First-principles data

According to DFT (r2SCAN), Zr2TiRh2In3 (space group Amm2) has a number of 4d electrons per zirconium atom in filled states of 3.0, a band center ε_4d − EF of occupied Zr states of -2.45 eV, a number of 3d electrons per titanium atom in filled states of 2.8, a band center ε_3d − EF of occupied Ti states of -1.93 eV, a number of 4d electrons per rhodium atom in filled states of 8.3 and a band center ε_4d − EF of occupied Rh states of -3.05 eV.
At the DFT (r2SCAN) level, La3Y5S8 (space group R-3m) shows a shear modulus of 44.7 GPa, an E of 116 GPa, a Poisson's coefficient ν of 0.29, a D_calc of 5.11 g/cm3, a bulk modulus of elasticity of 92.8 GPa and a universal elastic anisotropy index of 2.6.